First-principles data

Sn<sub>3</sub>GeO<sub>8</sub> [Immm, #71], ε<sub>biax</sub> = -2.4% in the (001) plane, all other strains zero by DFT (PBEsol) -> onset energy of strong light absorption (abs. coeff. 10/μm) 3.838 eV, optical reflectivity at a wavelength of 589 nm 14.04 %, index of refraction n for 589 nm light 2.198, extinction coefficient at 589 nm 0.016, index of refraction n for 193 nm light 2.364, extinction coefficient at 193 nm 0.633
CaHfN<sub>2</sub> [P4/nmm, #129] by DFT (r2SCAN) -> onset energy of strong light absorption (abs. coeff. 10/μm) 3.329 eV, optical reflectivity at a wavelength of 589 nm 21.10 %, index of refraction n for 589 nm light 2.700, extinction coefficient at 589 nm 0.004, index of refraction n for 193 nm light 2.043, extinction coefficient at 193 nm 1.261